GdNi2B2C (I4/mmm, #139) by DFT (r2SCAN) => absorption of a small sphere in water (400 to 700 nm) 17 μm²/μm³, absorption of a small sphere in water (700 to 1350 nm) 7.3 μm²/μm³
RuIr2Ga4 (I4/mmm, #139) by DFT (r2SCAN) => states at the Fermi level per eV per atom of its element (Ru 4d) 0.52, states at the Fermi level per eV per atom of its element (Ir 5d) 0.29, states at the Fermi level per eV per atom of its element (Ga 4s) 0.055, states at the Fermi level per eV per atom of its element (Ga 4p) 0.18
CuSnP (P-6m2, #187) by DFT (r2SCAN) => mean Bader charge (Cu) 0.12 e, mean Bader charge (Sn) 0.70 e, mean Bader charge (P) -0.82 e
ScTiN2 (R-3m, #166) by DFT (r2SCAN) => states at the Fermi level 0.32 per eV per atom
CuHgSeBr (Pmma) by r²SCAN+rVV10 => distance to the next valence band 0.00 eV
Ru2Al9 (P2_1/c, #14) by DFT (r2SCAN) => wavelength (dip in reflectance) 630 nm, reflectance (dip in reflectance) 50 %
RbKBa4Bi2O10 (C2/m, #12) by r²SCAN+D4 => energy of formation -2.1 eV/atom
TaWReSe6 (P1, #1) by HSE06+D3 => computed least direct gap 1.49 eV, computed band gap with spin-orbit coupling 1.19 eV, density 9.86 g/cm³, energy above competing phases -47 meV/atom
Ti3Co2 (P4/mmm, #123) by DFT (r2SCAN) => nearest neighbours (Ti–Co) 2.58 Å, nearest neighbours (Ti–Ti) 2.84 Å
RbNaVI6 (P312, #149) by r²SCAN+U+rVV10 => field gradient Vzz (I) 40.5 ×10²¹ V/m², field gradient's asymmetry (I) 0.23, quadrupole coupling size (I) 673 MHz, highest NQR line (I) 200 MHz
Sc2S3 (Immm, #71) by DFT-PBEsol => computed band gap 0.9 eV; vs measured: Sc2S3 (Fddd): band gap 2.8 eV
monoclinic LaTaO4 by DFT (r2SCAN) => elastic constant (C11) 185 GPa, elastic constant (C12) 85.4 GPa, elastic constant (C13) 76.3 GPa, elastic constant (C22) 280 GPa, elastic constant (C23) 129 GPa, elastic constant (C33) 259 GPa
SnGeSe3 (P21/c) by r²SCAN+rVV10 => field gradient Vzz (Sn) -10.5 ×10²¹ V/m², field gradient's asymmetry (Sn) 0.26, field gradient Vzz (Ge) 2.58 ×10²¹ V/m², field gradient's asymmetry (Ge) 0.60, quadrupole coupling size (Ge) 12.2 MHz, highest NQR line (Ge) 1.98 MHz
Hf3Al2 (P4_2/mnm, #136) by DFT (r2SCAN) => highest phonon frequency 407 cm-1, mean phonon frequency 180 cm-1, Debye temperature of the mean phonon frequency 345 K, widest phonon gap 116 cm-1, zero point energy 33.4 meV/atom, isochoric specific heat at 298 K 0.195 J/(g K)
FeRuIr2 (P4/mmm) by DFT (r2SCAN) => mean interband ε2 from 800 to 2500 nm 96
BaGeSi3O9 (P-6c2, #188) by DFT (r2SCAN) => strongest Raman line 569 cm-1, strongest Raman line percent of area 29, strongest Raman line efficiency 24 ×10⁻⁹ per cm per sr, total Raman efficiency 84 ×10⁻⁹ per cm per sr, mean electronic permittivity 2.79